At the DFT-r2SCAN level, Mn3Pd [No. 115] shows a ferromagnetic stabilization energy relative to the lowest competing magnetic order of -207 meV per magnetic atom.